Q: What does DFT (r2SCAN) give for Zr4IrCu (P4/mmm)?
A: The interstitial electron count per f.u. is 0.26.

Task: estimate the DFT (r2SCAN) result for Sc6Ni7Al16 (Fm-3m).
Answer: interstitial electron count per f.u. 0.11

Task: estimate the DFT (r2SCAN) result for Sr6Pd2In (Immm).
Answer: interstitial electron count per f.u. 0.48

Q: What does DFT (r2SCAN) give for Sc9ZrAl2 (P4/mmm)?
A: The interstitial electron count per f.u. is 0.30.

Q: What does DFT (r2SCAN) give for Ca6Zn2Sn (Immm)?
A: The interstitial electron count per f.u. is 0.94.

Q: What does DFT (r2SCAN) give for Mg7Zr (P-6m2)?
A: The interstitial electron count per f.u. is 0.62.

Q: What does DFT (r2SCAN) give for SrLa2MgIr (P4/mmm)?
A: The interstitial electron count per f.u. is 0.06.

Task: estimate the DFT (r2SCAN) result for La9In4C (I4/m).
Answer: interstitial electron count per f.u. 0.02

Task: estimate the DFT (r2SCAN) result for La3Sc2Sn3 (P63/mcm).
Answer: interstitial electron count per f.u. 0.09

Task: estimate the DFT (r2SCAN) result for Y5Pd2Al (I4/mcm).
Answer: interstitial electron count per f.u. 0.09